Simulation summary

Q: What does r2SCAN with HSE06 band edges give for H vacancy in CsMgH3 [R-3m] (site 18h at 0.14 0.86 0.56) (remark: further charges may be stable)?
A: The ε(+/0) − Ev is 2.87 eV and the Ec − ε(+/0) is 0.80 eV.

Task: estimate the r2SCAN result for Zn2VO3(PO4) [Cm].
Answer: highest infrared-active longitudinal optical mode frequency 1133 1/cm